Computed values

According to r2SCAN+rVV10, CeLa2Na3S6 in C2/m has a net magnetization of 0.08 Bohr magnetons per atom.

At the r2SCAN with HSE06 band edges level, a N-for-O substitution in MgO3Si perovskite (on the 8d position, fractional coordinates 0.2, 0.55, 0.7) shows a ZPL position for electron capture by a center of charge 0 of 5.08 eV.

According to mBJ, AuSe2Y in R-3m has a calculated minimum direct band gap of 2.950 eV.

At the r²SCAN level, B2Bi2O7Zn in Pba2 shows an energy above hull (E_hull) of 0.0 meV per atom, a cohesive energy of the solid of 5.13 eV atom⁻¹, a mass density of 7.01 g/cm^3 and a formation energy E_f calculated with spin–orbit coupling (SOC) of -1.858 eV atom⁻¹. Experimentally, B2Bi2O7Zn (Pba2) has a density of 7.036 g/cm³ (orthorhombic, single crystal).